Calculated properties

Crystal, Space group, Method, Result
Mg₂CuZn, "Cmcm, orthorhombic", DFT (r2SCAN), E_f -0.09 eV per atom
Ca₄BiAs₂, "I-42d, tetragonal", r2SCAN+rVV10, ωp 1.95 eV; √⟨v_F²⟩ 2.31 ×10⁵ m/s; ρλ 34.3 ×10⁻¹⁶ Ω m²; minimum unscreened plasma frequency 1.90 eV; maximum Drude plasma frequency 1.98 eV; resistivity × MFP along the best axis 33.4 ×10⁻¹⁶ Ω m²